cubic AlV$_{2}$Nb [Fm$\bar{3}$m] by r2SCAN (remark: may be wrong, to judge by measurements) → Neel temperature 2910 K, mean-field transition temperature T$_{MF}$ 3590 K, Weiss temperature θ$_{W}$ -2060 K, magnon bandwidth 996 meV, maximum magnon velocity 250 km s⁻¹
tetragonal strontium chromite [P4/mmm] by r2SCAN → Neel temperature 233 K, mean-field transition temperature T$_{MF}$ 366 K, magnon bandwidth 150 meV, maximum magnon velocity 34 km s⁻¹ [observed: Néel temperature 40 K (tetragonal perovskite, approximate; minority tetragonal phase)]